Compound; Space group; Theory; MLIP harmonic C_V(298 K) [J/(mol K)]
ZrSnGe; Cmcm; PET-MAD, harmonic, at constant volume, on a structure that the potential relaxed and DFT didn't; 71.7